DFT results

Ca4Cu [P-1], silver on the copper site (Ag_Cu), 1 out of 6 by r2SCAN+SOC (remark: doubtful: it includes the strain energy of another functional's geometry) => energy of substitution -0.48 eV
Ga2Al2BAs5 [R3m], germanium on the aluminum site (Ge_Al) (site 2 of 2), 1 out of 8 by TM (remark: doubtful: it includes the strain energy of another functional's geometry) => energy of substitution 1.47 eV
Al2O3 (alumina) [Pbcn], vanadium on the aluminum site, 1 out of 16 by r2SCAN+D3(BJ) (remark: doubtful: it includes the strain energy of another functional's geometry) => energy of substitution 1.99 eV
GaS (gallium(II) sulfide) [R-3m], nickel on the sulfur site (Ni_S), 1 out of 14 by HSE (remark: doubtful: it includes the strain energy of another functional's geometry) => energy of substitution 3.18 eV
IrGe2 [Fm-3m], gallium on the germanium site (Ga_Ge), 1 out of 16 by rev-vdW-DF2 (remark: doubtful: it includes the strain energy of another functional's geometry) => energy of substitution -0.16 eV
rocksalt niobium carbide, copper on the niobium site (Cu_Nb), 1 out of 16 by HSE => energy of substitution 5.23 eV
Zr3SnN [Cmcm], titanium on the tin site (Ti_Sn), 1 out of 6 by r2SCAN+SOC (remark: doubtful: it includes the strain energy of another functional's geometry) => energy of substitution 1.63 eV
ordered LaAu2Ga1.5Al0.5 [C222], zinc on the gold site (Zn_Au) (site 2 of 3), 1 out of 12 by PET-OMat-S (machine-learned potential) => energy of substitution 0.32 eV
cubic palladium diselenide, aluminum on the palladium site (Al_Pd), 1 out of 8 by SevenNet-l3i5 (machine-learned potential) => energy of substitution -0.87 eV
Ti [P6/mmm], Pb substituting for Ti (14-fold site), 1 in 36 by HSE (remark: doubtful: it includes the strain energy of another functional's geometry) => energy of substitution 0.17 eV
SrCa8Sb6 [R-3], tin on the antimony site (Sn_Sb), 1 out of 12 by HSE (remark: doubtful: it includes the strain energy of another functional's geometry) => energy of substitution 2.11 eV
WTi2VO8 [Cmmm], nitrogen on the oxygen site (N_O) (next to 2 Ti and 1 V), 1 out of 16 by r2SCAN+D3(BJ) (remark: not the ground state) => energy of substitution 3.28 eV
γ-InSe [R3m], Y substituting for In (site 1 of 2), 1 in 14 by r2SCAN+D3(BJ) (remark: doubtful: it includes the strain energy of another functional's geometry) => energy of substitution -1.85 eV
Ga2AlAs3 [R3], zinc on the aluminum site (Zn_Al) (site 2 of 2), 1 out of 4 by DFT-LDA (remark: doubtful: it includes the strain energy of another functional's geometry) => energy of substitution 1.05 eV
V [Im-3m], Sc substituting for V, 1 in 32 by r²SCAN => energy of substitution 1.46 eV
AmSb (americium antimonide) [R-3m], yttrium on the americium site (Y_Am), 1 out of 14 by r²SCAN (remark: doubtful: it includes the strain energy of another functional's geometry) => energy of substitution -0.76 eV
IrPtNi4Al6 [P1], mercury on the aluminum site (Hg_Al) (site 4 of 6), 1 out of 18 by GGA-PBEsol => energy of substitution 2.13 eV
HfFePd6 [P63/mmc], cobalt on the palladium site (Co_Pd) (site 2 of 2), 1 out of 24 by PET-OMat-S (machine-learned potential) => energy of substitution 0.92 eV
BaS2 (barium disulfide) [C2/c], selenium on the sulfur site (Se_S), 1 out of 16 by PET-MAD-S 1.6 (machine-learned potential) => energy of substitution 0.21 eV
TiN (titanium nitride), nickel on the titanium site (Ni_Ti), 1 out of 16 by GGA-PBEsol => energy of substitution 5.03 eV
Nb3Te4 [P63/m], calcium on the niobium site (Ca_Nb), 1 out of 12 by MACE-MPA-0 (machine-learned potential) => energy of substitution -0.42 eV
ordered InP0.375As0.25Sb0.375 [Cm], carbon on the phosphorus site (C_P) (site 1 of 3), 1 out of 9 by GGA-PBEsol (remark: doubtful) => energy of substitution 3.02 eV
In3Ga3PAs5 [Cm], Zn substituting for Ga (site 2 of 3), 1 in 9 by r²SCAN (remark: doubtful) => energy of substitution 0.66 eV
GdAuCu4 [F-43m], iron on the copper site (Fe_Cu), 1 out of 16 by GGA-PBEsol => energy of substitution 0.89 eV
MgSc6SnN8 [P-42m], sulfur on the nitrogen site (S_N) (next to 1 Mg and 3 Sc), 1 out of 16 by r²SCAN => energy of substitution 0.50 eV
RuNi3Si8 [Fmmm], arsenic on the silicon site (As_Si), 1 out of 16 by MACE-MPA-0 (machine-learned potential) => energy of substitution 0.74 eV
RhCo8S8 [I4/mmm], zinc on the cobalt site (Zn_Co), 1 out of 16 by r²SCAN => energy of substitution 0.79 eV
Hf3NiSi3 [C2/m], cobalt on the nickel site (Co_Ni), 1 out of 6 by GGA-PBEsol => energy of substitution 0.16 eV
A15 V3Pt, chromium on the platinum site (Cr_Pt), 1 out of 8 by r2SCAN+rVV10 => energy of substitution 1.24 eV
CaTiGe2O7 [C2], phosphorus on the oxygen site (P_O) (site 2 of 4), 1 out of 21 by TM (remark: doubtful: it includes the strain energy of another functional's geometry) => energy of substitution 5.86 eV
Y2Co4GaGe3 [C222], Sn substituting for Ge (4-fold site), 1 in 9 by r²SCAN => energy of substitution 0.73 eV
LaPtAs [P63/mmc], aluminum on the platinum site (Al_Pt), 1 out of 8 by HSE => energy of substitution 2.22 eV